Calculated properties

The (0 0 1) surface of ZnSrSb2 in Pnma (terminated by ZnSrSb2 over ZnSrSb2) was studied in r2SCAN+rVV10, where its surface energy per unit area equals 0.7 J/m^2.
Within r2SCAN, the (112) surface of ScHf2Ga3 in Imm2 is found to have a surface energy per unit area of 1.6 J/m^2.
Within r2SCAN, the (111) surface of Pa3Ge in Pm-3m is found to have a surface energy per unit area of 1.4 J/m^2.
Within r2SCAN+rVV10, the (1 0 1) surface of USbTe in P4/nmm (terminated by Te over Sb) is found to have a surface energy per unit area of 0.9 J/m^2.
Within r2SCAN+rVV10, the (1 0 0) surface of YSrO in C2/m is found to have a surface energy per unit area of 0.5 J/m^2.
Within PBEsol, the (1 0 0) surface of GaCu2AsSe4 in I-42m (d_slab = 8.5 Å) is found to have a surface energy per unit area of 0.5 J/m^2.
Within BEEF-vdW, the (100) surface of HfZrTa2Si2 in I4mm (5.7 Å film) is found to have a surface energy per unit area of 2.5 J/m^2.
The (1 0 7) surface of Al2RuRe4Mo7 in P4/mmm was studied in r2SCAN, where its surface energy per unit area equals 2.9 J/m^2.
Within N12, the (0 1 0) surface of CuCsAs in C2/m (d_slab = 4.1 Å) (remark: doubtful: it includes the strain energy of another functional's geometry) is found to have a surface energy per unit area of 0.5 J/m^2.
The (11-21) surface of ScRe3Al8 in P6/mmm was studied in r2SCAN, where its surface energy per unit area equals 1.4 J/m^2.
Within r2SCAN+rVV10, the (100) surface of MgAl2S4 in Pnma is found to have a surface energy per unit area of 0.7 J/m^2.
The (0 0 1) surface of C12H6Li2O4 in P21/c (terminated by H over O) was studied in r2SCAN+rVV10, where its surface energy per unit area equals 0.3 J/m^2.
Within r2SCAN+rVV10, the (0 0 1) surface of Cs2NO3Cl in Pnma is found to have a surface energy per unit area of 0.2 J/m^2.
Within r2SCAN, the (100) surface of LuPd3 in Pm-3m is found to have a surface energy per unit area of 1.7 J/m^2.
Within r2SCAN+rVV10, the (1 0 0) surface of B1 ScSb (terminated by ScSb over ScSb) is found to have a surface energy per unit area of 0.8 J/m^2.
The (102) surface of HgTeSe2 in P21 was studied in r2SCAN+rVV10, where its surface energy per unit area equals 0.3 J/m^2.
Within r2SCAN, the (111) surface of Hg2WO4 in P21/c is found to have a surface energy per unit area of 0.2 J/m^2.
Within r2SCAN+rVV10, the (311) surface of KAg3S2 in Fd-3m is found to have a surface energy per unit area of 0.5 J/m^2.
The (5 1 0) surface of Zn8Si18O47B2 in C2 was studied in r2SCAN (remark: may be polar), where its surface energy per unit area equals 1.6 J/m^2.
The (1 0 0) surface of AuPd5Ge in P4/mmm (terminated by half a plane of Pd2Au over Pd3Ge) was studied in r2SCAN, where its surface energy per unit area equals 1.5 J/m^2.
The (1 1 2) surface of AlAuMg in P4/nmm was studied in r2SCAN, where its surface energy per unit area equals 0.9 J/m^2.
Within LDA, the (10-10) surface of Al3CuIr2Ru2 in R-3m (d_slab = 6.1 Å) (remark: doubtful: it includes the strain energy of another functional's geometry) is found to have a surface energy per unit area of 3.2 J/m^2.
The (1 0 -1) surface of Tm2Ho3S6 in C2/m was studied in r2SCAN, where its surface energy per unit area equals 0.7 J/m^2.
Within r2SCAN, the (10-10) surface of Ir2Ni2BaRb3O12 in R3m is found to have a surface energy per unit area of 0.6 J/m^2.